CaNiRuAs<sub>2</sub> in I-4m2, no. 119 by r2SCAN -> Ni NQCC (absolute value) 2.70 MHz, Ni NQR frequency ν<sub>NQR</sub> (highest line) 1.35 MHz, main component V<sub>zz</sub> of the EFG tensor at Ru -0.21 ×10²¹ V/m², Ru quadrupolar asymmetry parameter η<sub>Q</sub> 0.00, Ru NQCC (absolute value) 2.37 MHz, Ru NQR frequency ν<sub>NQR</sub> (highest line) 0.712 MHz
SnZn<sub>3</sub> in Pm-3m, no. 221, in the unit cell of SnNi<sub>3</sub> by LDA -> elastic modulus C<sub>44</sub> 69.83 GPa, Poisson's ratio (Voigt–Reuss–Hill average) 0.378, polycrystalline longitudinal elastic wave velocity v<sub>l</sub> 6.617 km s⁻¹, v<sub>t</sub> (polycrystal) 2.934 km s⁻¹, elastic Debye temperature θ<sub>D</sub> 428.6 K
MnFeP<sub>4</sub>O<sub>12</sub> in C2/c, no. 15 by r2SCAN+U and HSE06 -> band center of the strongest IR absorption 992 1/cm, maximum IR mode intensity 2217 km/mol, total infrared intensity 13121 km/mol, highest polar LO phonon frequency 1358 1/cm
TaSn<sub>2</sub>(010) surface in Fddd, no. 70, 9.8 Å thick layer by HSE06 -> density of states within about 0.2 eV of the Fermi energy 0.454 states/eV per atom
KAu(IO3)4 in P1, at 300 K by r2SCAN -> 50% quantile of the κ<sub>L</sub>-weighted phonon frequency distribution 27 1/cm, 90% quantile of the κ<sub>L</sub>-weighted phonon frequency distribution 149 1/cm
RbP<sub>4</sub>N<sub>7</sub> in Pnma, no. 62 by r2SCAN -> energy above the convex hull 0.0 meV/atom, E<sub>coh</sub> 4.63 eV atom⁻¹, density ρ 3.56 g cm⁻³
MgCdSe<sub>2</sub> in I-42d, no. 122 by r2SCAN and r2SCAN+rVV10 (remark: signs depend on the cell's orientation) -> linear electrooptic coefficient r63 (ionic term) -0.62 pm/V, linear electrooptic coefficient r41 (ionic term) -0.30 pm/V
SrPt<sub>2</sub>Au<sub>4</sub> in I4/mmm, no. 139 by r2SCAN -> computed electronic band gap 0.00 eV
TlMnBr<sub>4</sub> in P-1, no. 2 by HSE06 -> computed electronic band gap 0.92 eV
GeO2 in P42/mnm, Si migration by the interstitial mechanism, rutile, charge +4 by HSE06 -> migration energy along [0 0 1] 0.90 eV
NbMnSi in P-62m by r2SCAN -> average QTAIM charge of Nb 0.98 e, average QTAIM charge of Mn 0.17 e, average QTAIM charge of Si -1.15 e
Ho2CdGe2 in P4/mbm, (110) surface, ending in half a plane of Cd over Ho by r2SCAN -> vacuum work function 3.77 eV
Mg4ScNb3N8 in R-3m by r2SCAN -> absorptive part of the interband relative permittivity at 3 eV 9.2, absorptive part of the interband relative permittivity at 5 eV 4.0
Cu<sub>2</sub>Al in P4/nmm, no. 129 by HSE06 -> computed electronic band gap 0.00 eV
Sn<sub>4</sub>Se<sub>3</sub>S<sub>2</sub> in C2/m, no. 12 by r2SCAN+rVV10 -> stiffness coefficient c<sub>11</sub> 56.1 GPa, stiffness coefficient c<sub>12</sub> 37.5 GPa, stiffness coefficient c<sub>13</sub> 34.1 GPa, stiffness coefficient c<sub>22</sub> 75.7 GPa, stiffness coefficient c<sub>23</sub> 26.2 GPa, stiffness coefficient c<sub>33</sub> 65.7 GPa
Pd<sub>5</sub>CuZnH<sub>3</sub> in I4mm, no. 107 by r2SCAN+rVV10 -> modulus of rigidity 51 GPa, elastic modulus (E) 139 GPa
Ca2La4Bi3N2 in I4/mmm by r2SCAN+rVV10 -> La 5d electron count per atom (filled states) 1.8, La 5d-band center vs. E<sub>F</sub> (occupied states) -2.56 eV, La 4f electron count per atom (filled states) 0.2, La 4f-band center vs. E<sub>F</sub> (occupied states) -2.03 eV, Bi 6s electron count per atom (filled states) 1.7, Bi 6s-band center vs. E<sub>F</sub> (occupied states) -10.66 eV
RhSbTe4 in P2/m by r2SCAN+rVV10 -> density of states at the Fermi energy 0.42 per eV per atom
SrBiGaO<sub>5</sub> in C2/c, no. 15 by HSE06 -> high-frequency dielectric constant ε<sub>∞</sub> 3.96, RI 1.99, optical birefringence 0.047, normal-incidence reflectance below the band gap 0.109, optical polarizability 13.7 Å³ per formula unit
LaLu<sub>5</sub>IrTe<sub>2</sub> in Amm2, no. 38 by PBEsol -> density of states within about 0.4 eV of the Fermi energy 0.788 states/eV per atom, arithmetic mean of the Voigt and Reuss shear moduli 35.63 GPa, VRH-averaged elastic modulus E 90.33 GPa, max. Γ phonon freq. (computed cell) 146.3 1/cm, Poisson's ratio (Voigt–Reuss–Hill average) 0.268, polycrystalline longitudinal elastic wave velocity v<sub>l</sub> 3.236 km s⁻¹
Li<sub>2</sub>MnTeO<sub>6</sub> in R3, no. 146 by PBEsol -> computed widest gap in the density of states around E<sub>F</sub> 0.859 eV, computed HOMO-LUMO gap 0.859 eV
ZrAs in Fm-3m, no. 225 by r2SCAN -> Zr 4d electron count per atom (filled states) 3.1, Zr 4d-band center vs. E<sub>F</sub> (occupied states) -3.38 eV, As 4s electron count per atom (filled states) 1.5, As 4s-band center vs. E<sub>F</sub> (occupied states) -12.04 eV, As 4p electron count per atom (filled states) 3.8, As 4p-band center vs. E<sub>F</sub> (occupied states) -4.12 eV
C<sub>13</sub>H<sub>10</sub>BrNO in P-1, no. 2 by r2SCAN+rVV10 -> modulus of rigidity 7.5 GPa, elastic modulus (E) 18.9 GPa, Poisson's ratio ν 0.26, density ρ 1.77 g cm⁻³, hydrostatic bulk modulus 12.4 GPa, universal elastic anisotropy index 2.4
amorphous Hf56Si38Al6 oxynitride with 43% N by r2SCAN (remark: a learned potential made the glass) -> ε<sub>s</sub> 15.140